CuAu-ordered In$_{0.5}$Al$_{0.5}$As (space group P-4m2), carbon incorporated on the arsenic sublattice (C$_\text{As}$), growth conditions giving the lowest defect formation energy
functional: r2SCAN+rVV10 with HSE06 band edges
formation energy ΔE$_{f}$ with the Fermi level at the center of the bandgap: 1.72 eV

K2Pb4Si8O21 (space group P-1)
functional: r²SCAN
atomic volume: 15.1 Å³ per atom

Li$_{2}$CO$_{3}$·H$_{2}$O (100) surface (space group P2$_{1}$/c)
functional: HSE06, as a correction to r2SCAN+rVV10
surface HSE06-calculated ionization energy (IE): 4.93 eV
surface EA (HSE06): -2.53 eV

Hf$_{3}$Zr$_{2}$Ni$_{2}$ (101) surface (space group C2/m), NSP calculation
functional: r²SCAN
WF: 4.14 eV

Hf2Ga2Al3 (space group C2/m)
functional: r²SCAN
remark: metallic, and in good metals electrons carry most of the heat
B/G ratio: 1.45
longitudinal wave velocity: 5.35 km s⁻¹
sound velocity v$_{T}$ (shear mode): 3.21 km s⁻¹
average sound velocity: 3.55 km s⁻¹
Debye temperature (Θ$_{D}$): 410 K
lower limit of lattice thermal conductivity: 0.99 W/m·K

ScVF$_{7}$ (space group Cmcm)
functional: r2SCAN+U and HSE06
remark: has imaginary modes
ε$_{∞}$: 2.49
refr. index: 1.58
birefringence: 0.029
electronic zero-frequency reflectivity R(0): 0.050
α$_{el}$: 9.05 Å³ per formula unit
ω$_{LO}$,max: 802 cm^-1

SiP$_{2}$O$_{7}$ (silicon diphosphate) (space group P2$_{1}$/c), T/K = 300
functional: r²SCAN
upper cut-off frequency enclosing 50% of the integrated spectral thermal conductivity κ(ω): 112 cm^-1
upper cut-off frequency enclosing 90% of the integrated spectral thermal conductivity κ(ω): 291 cm^-1

In$_{3}$B$_{2}$AsSb$_{4}$ (space group R3m)
functional: PET-MAD-S 1.6 (machine-learned potential)
lowest zone-center optical phonon frequency (negative if imaginary): 26.15 cm^-1

AgBF$_{4}$ (silver fluoborate) (space group Pnma)
functional: r2SCAN+rVV10
ΔH$_{f}$: -2.54 eV atom⁻¹

Ti3Cu4Si4 (space group Immm)
functional: r²SCAN
magnetic Curie temperature: 124 K
mean-field ordering temperature: 148 K
Weiss temperature θ$_{W}$: 148 K
magnon energy bandwidth: 270 meV

TlTmSe$_{2}$ (space group R-3m)
functional: r2SCAN+rVV10
EFG tensor eigenvalue V$_{zz}$ for Tl: -6.84 ×10²¹ V/m²
η$_{Q}$(Tl): 0.00
EFG tensor eigenvalue V$_{zz}$ for Se: 2.71 ×10²¹ V/m²
η$_{Q}$(Se): 0.00

GeB$_{3}$ (space group Imma)
functional: DD-r2SCANH with spin-orbit coupling
calculated bandgap energy: 2.34 eV

LaPdZnSi$_{2}$ (space group I-4m2)
functional: PBEsol
lowest zone-center optical phonon frequency (negative if imaginary): 91.31 cm^-1

FeCoGa2 (space group P4/mmm)
functional: r²SCAN
Bader partial charge averaged over Fe sites: 0.01 e
Bader partial charge averaged over Co sites: -0.34 e
Bader partial charge averaged over Ga sites: 0.16 e

V4MoW3 (space group Fmmm)
functional: PBEsol
atomic volume: 14.3 Å³ per atom

K$_{2}$Sn(OH)$_{6}$ (potassium hexahydroxostannate(IV)) (space group R-3), conduction electrons
functional: r2SCAN + SOC
peak thermoelectric power factor per relaxation time at 300 K: 2.7 ×10¹⁰ W/(m K² s)
peak thermoelectric power factor per relaxation time at 600 K: 7.6 ×10¹⁰ W/(m K² s)
peak thermoelectric power factor per relaxation time at 900 K: 14 ×10¹⁰ W/(m K² s)